r2SCAN gives SrYCuS3 in Pnma a cV(298 K) of 0.414 J g⁻¹ K⁻¹.
r2SCAN gives Ca₁₀(PO₄)₆Se in P3̄, #147 a cV(298 K) of 0.681 J g⁻¹ K⁻¹.
r2SCAN gives Sr₃MgGeN₄ in Pnna, #52 a cV(298 K) of 0.439 J g⁻¹ K⁻¹.
r2SCAN gives NaScS₂ in R3̄m, #166 a cV(298 K) of 0.689 J g⁻¹ K⁻¹.